{"compound": "beta-tantalum oxynitride", "space_group": "P21/c", "method": "r2SCANh", "net magnetic moment μ [μ_B/atom]": 0.00}
{"compound": "manganese aluminate spinel", "method": "r2SCAN+rVV10", "net magnetic moment μ [μ_B/atom]": 0.00}
{"compound": "CaEuCu2As2", "space_group": "P-3m1", "method": "DFT-r2SCAN", "net magnetic moment μ [μ_B/atom]": 1.17}
{"compound": "NaCu3MnSe4", "space_group": "P-43m", "method": "DFT-r2SCAN", "net magnetic moment μ [μ_B/atom]": 0.33}
{"compound": "bismuth indate", "space_group": "R3c", "method": "r2SCAN+rVV10", "net magnetic moment μ [μ_B/atom]": 0.00}
{"compound": "CrFe6Al3", "space_group": "P21/m", "method": "DFT-r2SCAN", "net magnetic moment μ [μ_B/atom]": 0.00}
{"compound": "CoBTe3", "space_group": "C2/m", "method": "r2SCAN+rVV10", "net magnetic moment μ [μ_B/atom]": 0.11}
{"compound": "ZrFeSi", "space_group": "P-62m", "method": "DFT-r2SCAN", "remark": "the magnetic order is undecided", "net magnetic moment μ [μ_B/atom]": 0.17}
{"compound": "Ba8Al10O5(BO3)12", "space_group": "P-1", "method": "DFT-r2SCAN", "net magnetic moment μ [μ_B/atom]": 0.00}
{"compound": "ErPtSb", "space_group": "F-43m", "method": "DFT-r2SCAN", "net magnetic moment μ [μ_B/atom]": 0.98}
{"compound": "Ni6IrCu", "space_group": "P4/mmm", "method": "DFT-r2SCAN", "net magnetic moment μ [μ_B/atom]": 0.64}
{"compound": "Zr8N5", "space_group": "R-3m", "method": "DFT-r2SCAN", "net magnetic moment μ [μ_B/atom]": 0.00}
{"compound": "Rb3CrTe4", "space_group": "I-43m", "system": "-0.5% (001) biaxial strain", "method": "DFT-HSE06", "net magnetic moment μ [μ_B/atom]": 0.12}
{"compound": "TiAu2", "space_group": "I4/mmm", "system": "+2.4% (100) biaxial strain", "method": "r2SCAN+D3(BJ)", "net magnetic moment μ [μ_B/atom]": 0.20}
{"compound": "Fe7Al8", "space_group": "P4/mmm", "method": "DFT-r2SCAN", "net magnetic moment μ [μ_B/atom]": 0.10}
{"compound": "Na2AgSiO4", "space_group": "P4/nmm", "method": "DFT-r2SCAN", "net magnetic moment μ [μ_B/atom]": 0.00}
{"compound": "La3YNi2Ti2O12", "space_group": "P-1", "method": "DFT-r2SCAN", "net magnetic moment μ [μ_B/atom]": 0.00}
{"compound": "Co7(TeO3)4Br6", "space_group": "C2/c", "method": "r2SCAN+U", "net magnetic moment μ [μ_B/atom]": 0.10}
{"compound": "Ag2FeInO4", "space_group": "P-3m1", "method": "r2SCAN+U", "net magnetic moment μ [μ_B/atom]": 0.00}
{"compound": "TaGaSi", "space_group": "Cmcm", "method": "r2SCAN+D4", "net magnetic moment μ [μ_B/atom]": 0.00}
{"compound": "Cs2CoCl6", "space_group": "Fm-3m", "method": "DFT-HSE06", "net magnetic moment μ [μ_B/atom]": 0.11}
{"compound": "Ba3NiO5", "space_group": "I4/mcm", "method": "DFT-r2SCAN", "net magnetic moment μ [μ_B/atom]": 0.44}
{"compound": "BaCu3Ga5", "space_group": "P21/m", "method": "DFT-r2SCAN", "net magnetic moment μ [μ_B/atom]": 0.00}
{"compound": "Fr2KGdI6", "space_group": "Fm-3m", "method": "r2SCAN+rVV10", "net magnetic moment μ [μ_B/atom]": 0.70}